First-principles data

formula & symmetry & theory & result \\
\hline
Au2InGa2 & P21/m & DFT-r2SCAN & nearest neighbours (Au–Ga) 2.58 Å; nearest neighbours (Ga–Ga) 2.59 Å; nearest neighbours (Au–In) 2.75 Å \\
BaMo$_{6}$Se$_{6}$ & P$\bar{6}$, #174 & DFT-r2SCAN & nearest neighbours (Mo–Se) 2.62 Å; nearest neighbours (Ba–Se) 3.41 Å \\